DFT results

La₂BC₂ (space group I4/mmm, tetragonal)
functional: DFT (r2SCAN)
mean Bader basin volume (La): 21.3 Å³
mean Bader basin volume (B): 6.3 Å³
mean Bader basin volume (C): 18.9 Å³

BaCa₂Ga₂Al₂ (space group R3̄m, rhombohedral)
functional: DFT (r2SCAN)
mean Bader basin volume (Ba): 31.2 Å³
mean Bader basin volume (Ca): 16.5 Å³
mean Bader basin volume (Ga): 38.5 Å³
mean Bader basin volume (Al): 24.7 Å³

ZrPtZn₃ (space group P2₁/m, monoclinic)
functional: DFT (r2SCAN)
mean Bader basin volume (Zr): 14.9 Å³
mean Bader basin volume (Pt): 20.8 Å³
mean Bader basin volume (Zn): 14.3 Å³

La4InGe3 (space group Pmm2)
functional: DFT (r2SCAN)
mean Bader basin volume (La): 26.5 Å³
mean Bader basin volume (In): 31.9 Å³
mean Bader basin volume (Ge): 30.1 Å³

RbPuSnS₃ (space group P2₁/m, monoclinic)
functional: r²SCAN+rVV10
mean Bader basin volume (Rb): 29.3 Å³
mean Bader basin volume (Pu): 20.7 Å³
mean Bader basin volume (Sn): 25.2 Å³
mean Bader basin volume (S): 34.1 Å³

SrIr₂Zn₂B (space group P4/mmm, tetragonal)
functional: DFT (r2SCAN)
mean Bader basin volume (Sr): 17.8 Å³
mean Bader basin volume (Ir): 20.4 Å³
mean Bader basin volume (Zn): 16.3 Å³
mean Bader basin volume (B): 8.2 Å³

C₁₂H₂₈N₆NiO₆ (space group P1̄, triclinic)
functional: r²SCAN+rVV10
mean Bader basin volume (N): 9.3 Å³
mean Bader basin volume (H): 5.7 Å³
mean Bader basin volume (Ni): 9.7 Å³
mean Bader basin volume (C): 7.4 Å³
mean Bader basin volume (O): 15.1 Å³

La₄ZnGa₃ (space group I4/mmm, tetragonal)
functional: DFT (r2SCAN)
mean Bader basin volume (La): 25.0 Å³
mean Bader basin volume (Zn): 26.1 Å³
mean Bader basin volume (Ga): 29.6 Å³

CsCu₃S₂ (space group P3̄m1, trigonal)
functional: r²SCAN+rVV10
mean Bader basin volume (Cs): 38.2 Å³
mean Bader basin volume (Cu): 19.5 Å³
mean Bader basin volume (S): 30.2 Å³

Na₄BeP₂ (space group R3̄m, rhombohedral)
functional: DFT (r2SCAN)
mean Bader basin volume (Na): 11.0 Å³
mean Bader basin volume (Be): 4.4 Å³
mean Bader basin volume (P): 57.2 Å³

rock-salt erbium antimonide (space group Fm3̄m, cubic)
functional: r²SCAN+rVV10
mean Bader basin volume (Er): 17.2 Å³
mean Bader basin volume (Sb): 39.7 Å³

CrSn₃(PO₄)₆ (space group R3, rhombohedral)
functional: DFT (r2SCAN)
mean Bader basin volume (Cr): 6.0 Å³
mean Bader basin volume (Sn): 9.3 Å³
mean Bader basin volume (P): 2.7 Å³
mean Bader basin volume (O): 15.9 Å³

Zr₃Ti₂Rh₃ (space group Immm, orthorhombic)
functional: DFT (r2SCAN)
mean Bader basin volume (Zr): 14.8 Å³
mean Bader basin volume (Ti): 13.7 Å³
mean Bader basin volume (Rh): 22.7 Å³

HfGeO4 (space group I41/a)
functional: DFT (r2SCAN)
mean Bader basin volume (Hf): 9.5 Å³
mean Bader basin volume (Ge): 6.8 Å³
mean Bader basin volume (O): 11.4 Å³

MnAl₂Se₃S (space group P1, triclinic)
functional: DFT (r2SCAN)
mean Bader basin volume (Mn): 15.1 Å³
mean Bader basin volume (Al): 6.0 Å³
mean Bader basin volume (Se): 36.7 Å³
mean Bader basin volume (S): 33.1 Å³

Sb₂XeF₁₆ (space group P1̄, triclinic)
functional: r²SCAN+rVV10
mean Bader basin volume (Sb): 8.3 Å³
mean Bader basin volume (Xe): 11.3 Å³
mean Bader basin volume (F): 14.9 Å³

CaLa₄Y₃Te₈ (space group R3̄m, rhombohedral)
functional: r²SCAN+rVV10
mean Bader basin volume (Ca): 14.2 Å³
mean Bader basin volume (La): 25.0 Å³
mean Bader basin volume (Y): 17.4 Å³
mean Bader basin volume (Te): 42.3 Å³

Ca₂Sc₄P₃O₂ (space group I4/mmm, tetragonal)
functional: DFT (r2SCAN)
mean Bader basin volume (Ca): 14.1 Å³
mean Bader basin volume (Sc): 10.7 Å³
mean Bader basin volume (P): 33.1 Å³
mean Bader basin volume (O): 13.1 Å³

Ni₃Rh₃S₈ (space group R3̄m, rhombohedral)
functional: DFT (r2SCAN)
mean Bader basin volume (Ni): 11.7 Å³
mean Bader basin volume (Rh): 13.5 Å³
mean Bader basin volume (S): 18.5 Å³

SrYScTe₄ (space group P2/m, monoclinic)
functional: r²SCAN+rVV10
mean Bader basin volume (Sr): 20.4 Å³
mean Bader basin volume (Y): 16.2 Å³
mean Bader basin volume (Sc): 12.0 Å³
mean Bader basin volume (Te): 47.5 Å³

V4NiGa (space group Cmmm)
functional: DFT (r2SCAN)
mean Bader basin volume (V): 11.9 Å³
mean Bader basin volume (Ni): 14.3 Å³
mean Bader basin volume (Ga): 14.8 Å³

ScMgZrTi (space group P4mm)
functional: DFT (r2SCAN)
mean Bader basin volume (Sc): 16.6 Å³
mean Bader basin volume (Mg): 18.3 Å³
mean Bader basin volume (Zr): 30.3 Å³
mean Bader basin volume (Ti): 22.4 Å³

BaCu₄Al₂ (space group I4/mcm, tetragonal)
functional: DFT (r2SCAN)
mean Bader basin volume (Ba): 24.6 Å³
mean Bader basin volume (Cu): 17.6 Å³
mean Bader basin volume (Al): 12.7 Å³

Fe₃Co₄ (space group Cm, monoclinic)
functional: DFT (r2SCAN)
mean Bader basin volume (Fe): 11.0 Å³
mean Bader basin volume (Co): 11.5 Å³

V₂Co₃Ga₂ (space group R3̄m, rhombohedral)
functional: DFT (r2SCAN)
mean Bader basin volume (V): 9.9 Å³
mean Bader basin volume (Co): 13.2 Å³
mean Bader basin volume (Ga): 14.9 Å³

NiRh₄Zn (space group C2/m, monoclinic)
functional: DFT (r2SCAN)
mean Bader basin volume (Ni): 10.8 Å³
mean Bader basin volume (Rh): 14.5 Å³
mean Bader basin volume (Zn): 10.3 Å³

Y₃Ni₃In (space group Cmcm, orthorhombic)
functional: DFT (r2SCAN)
mean Bader basin volume (Y): 16.8 Å³
mean Bader basin volume (Ni): 21.4 Å³
mean Bader basin volume (In): 25.7 Å³

EuPdPt (space group Imma)
functional: DFT (r2SCAN)
mean Bader basin volume (Eu): 18.1 Å³
mean Bader basin volume (Pd): 18.6 Å³
mean Bader basin volume (Pt): 21.4 Å³

Cu₂FeSbO₆ (space group P1, triclinic)
functional: r²SCAN+U
mean Bader basin volume (Cu): 9.1 Å³
mean Bader basin volume (Fe): 7.8 Å³
mean Bader basin volume (Sb): 9.1 Å³
mean Bader basin volume (O): 11.8 Å³

RbRhUS₃ (space group Cmcm, orthorhombic)
functional: DFT (r2SCAN)
mean Bader basin volume (Rb): 26.8 Å³
mean Bader basin volume (Rh): 18.4 Å³
mean Bader basin volume (U): 18.3 Å³
mean Bader basin volume (S): 27.0 Å³

LuCuSb2 (space group P4/nmm)
functional: DFT (r2SCAN)
mean Bader basin volume (Lu): 15.7 Å³
mean Bader basin volume (Cu): 14.9 Å³
mean Bader basin volume (Sb): 28.7 Å³

Ba₃Cr₂ZrO₉ (space group C2, monoclinic)
functional: r²SCAN+U
mean Bader basin volume (Ba): 20.4 Å³
mean Bader basin volume (Cr): 7.0 Å³
mean Bader basin volume (Zr): 9.8 Å³
mean Bader basin volume (O): 12.1 Å³